Calculated properties

Within DFT-r2SCAN, UCuGa [P63/mmc] is found to have a U spin moment magnitude (with SOC) of 2.14 Bohr magnetons.